Simulation summary

crystal; space group; functional; calculated bandgap energy [eV]
CaLa₂O₄; Pnma; r2SCAN meta-GGA; 3.5